Computed values

Task: estimate the CHGNet 0.3.0 (machine-learned potential) result for L12 Pt₃Zn (space group Pm3̄m, no. 221).
Answer: volume of the conventional unit cell (Z = 1) 60.86 Å³ and volume per atom 15.22 Å³

Q: What does r²SCAN give for tellurite (tellurium dioxide)?
A: The volume of the conventional unit cell (24 atoms) is 382.1 Å³ and the volume per atom is 15.92 Å³.

Q: What does GGA-PBE give for lead orthophosphate (Pb₃(PO₄)₂) (space group C2, no. 5)?
A: The volume of the conventional unit cell (Z = 2) is 405.1 Å³.

Task: estimate the GGA-PBE result for NiW (space group P4/mmm, no. 123).
Answer: volume of the conventional unit cell 26.74 Å³ and number of atoms in the cell 2